First-principles data

formula, space group, system, theory, result
Ba2ZnN2, I4/mmm, "temperature: 600, bands: hse06, carriers: holes, doping: 19", "AMSET without the carriers' screening of phonons (r²SCAN's bands fitted to HSE06's, with spin-orbit coupling)", hole mobility at 600 K (AMSET) 4 cm² V⁻¹ s⁻¹; hole mobility μh at 600 K along the second-highest-mobility axis (AMSET) 5 cm² V⁻¹ s⁻¹; ratio of POP to total scattering rate for holes in the pristine crystal at T = 600 K 97 %; intrinsic hole–polar-phonon scattering rate at 600 K 442.4 per ps; hole drift mobility μ computed using AMSET at a carrier density of 10¹⁹ cm⁻³ and 600 K 4 cm² V⁻¹ s⁻¹; p-type conductivity at p = 10¹⁹ cm⁻³ and 600 K (AMSET) 6 S/cm
ordered Ga0.5Al0.5Sb, R3m, -, "AMSET without the carriers' screening of phonons (r²SCAN's bands fitted to HSE06's, with spin-orbit coupling)", hole mobility at 600 K (AMSET) 274 cm² V⁻¹ s⁻¹; AMSET power factor S²σ at optimal hole doping at 600 K 42.2 μW/(cm K²); AMSET-predicted Seebeck coefficient α at nh = 10¹⁹ cm⁻³ and T = 600 K 326 μV/K; peak p-type ZT at 600 K with an assumed lattice thermal conductivity 1.33; hole mobility μh at 600 K along the second-highest-mobility axis (AMSET) 282 cm² V⁻¹ s⁻¹; intrinsic hole–polar-phonon scattering rate at 600 K 14.2 per ps
YAgTe2, P-421m, "temperature: 600, bands: hse06, carriers: holes, doping: 19", "AMSET without the carriers' screening of phonons (r²SCAN's bands fitted to HSE06's, with spin-orbit coupling)", hole mobility at 600 K (AMSET) 29 cm² V⁻¹ s⁻¹; hole mobility μh at 600 K along the second-highest-mobility axis (AMSET) 30 cm² V⁻¹ s⁻¹; ratio of POP to total scattering rate for holes in the pristine crystal at T = 600 K 98 %; intrinsic hole–polar-phonon scattering rate at 600 K 135.6 per ps; hole drift mobility μ computed using AMSET at a carrier density of 10¹⁹ cm⁻³ and 600 K 26 cm² V⁻¹ s⁻¹; p-type conductivity at p = 10¹⁹ cm⁻³ and 600 K (AMSET) 42 S/cm
ThOTe, P4/nmm, "temperature: 600, bands: hse06, carriers: holes, doping: 19", "AMSET without the carriers' screening of phonons (r²SCAN's bands fitted to HSE06's, with spin-orbit coupling)", hole mobility at 600 K (AMSET) 40 cm² V⁻¹ s⁻¹; hole mobility μh at 600 K along the second-highest-mobility axis (AMSET) 52 cm² V⁻¹ s⁻¹; ratio of POP to total scattering rate for holes in the pristine crystal at T = 600 K 99 %; intrinsic hole–polar-phonon scattering rate at 600 K 130.2 per ps; hole drift mobility μ computed using AMSET at a carrier density of 10¹⁹ cm⁻³ and 600 K 35 cm² V⁻¹ s⁻¹; p-type conductivity at p = 10¹⁹ cm⁻³ and 600 K (AMSET) 56 S/cm